Compound	Space group	System	Method	Result
Al2MgTe2Se2	C2, No. 5	-	r2SCAN+rVV10 and r2SCAN	Fröhlich coupling constant α for electrons 0.593; polaron binding energy for electrons 23 meV; electron polaron effective mass 0.38 mₑ; mean polar LO phonon energy 38 meV
La3AgSnS7	P63	holes	r2SCAN+SOC	S (600 K, doping 1e+18 cm⁻³) 677 μV/K; S (600 K, doping 1e+19 cm⁻³) 479 μV/K; S (600 K, doping 1e+20 cm⁻³) 284 μV/K; S (600 K, doping 1e+21 cm⁻³) 105 μV/K
Zn7SrO8	P3m1, No. 156	-	DFT (r2SCAN)	orientationally averaged effective hole mass (harmonic average) 0.768 mₑ
Ba2In2SnBi4	C2/m	-	hybrid DFT (HSE06)	computed energy band gap 0.00 eV
CrErO4	I41/a, No. 88	-	r2SCAN+U	shear modulus 65.7 GPa; Young's modulus of elasticity 174 GPa; lateral contraction ratio ν 0.33; ρ 6.87 g/cm3; B 165 GPa; universal elastic anisotropy index 0.55
Zr6NiSb2	P-62m	-	DFT (r2SCAN)	lowest antisite pair formation energy 1.97 eV
K4H5PO16S3	P1, No. 1	-	DFT (r2SCAN)	shear modulus 13.8 GPa; Young's modulus of elasticity 35.2 GPa; lateral contraction ratio ν 0.28; ρ 2.34 g/cm3; B 25.2 GPa; universal elastic anisotropy index 1.1
Rb2F13	P-1, No. 2	-	DFT (r2SCAN)	total magnetic moment per atom 0.07 μ_B/atom
V3WO20P4	P2, No. 3	-	hybrid DFT (HSE06)	computed energy gap for one spin direction 3.59 eV
In3CuNi	Imma, No. 74	-	DFT (r2SCAN)	ωp 4.96 eV; √⟨v_F²⟩ 7.67 ×10⁵ m/s; figure of merit ρ0λ 16.1 ×10⁻¹⁶ Ω m²; lowest free-carrier plasma energy 3.84 eV; ωp,max 5.96 eV; ρ0λ along the best axis 11.2 ×10⁻¹⁶ Ω m²
Ba2Pd6ZnSi	R-3m	-	DFT (r2SCAN)	formation energy from the elements -0.61 eV atom⁻¹
Ti5Ru	Cmmm	+3% uniaxial strain along [100]	DFT (PBEsol)	lowest optical-branch frequency at the BZ center (negative for an imaginary mode) 105.0 1/cm
InCu2Lu2	P4/mbm, No. 127	-	DFT (r2SCAN)	shear modulus 42.4 GPa; Young's modulus of elasticity 109 GPa; lateral contraction ratio ν 0.29; ρ 9.99 g/cm3; B 86.1 GPa; universal elastic anisotropy index 0.50
SiSe2	I-42d, No. 122	F substitutional on Se (F_{Se}), in the growth that favours it most	r2SCAN+rVV10 with HSE06 band edges	formation energy E_f of the defect with charge +1 for a Fermi level at the top of the valence band 0.27 eV; formation energy E_f of the defect with charge 0 for a Fermi level at the top of the valence band 1.65 eV; formation energy E_f of the defect with charge -1 for a Fermi level at the top of the valence band 3.60 eV
MgSn(PO4)2	C2/m	-	DFT (r2SCAN)	K0 89 GPa
NaCl-type BaSe	-	at 600 K	r2SCAN+rVV10	median mean free path of heat carriers 18 nm; κ-weighted median phonon speed 1.8 km/s; κ-weighted median phonon relaxation time 8.9 ps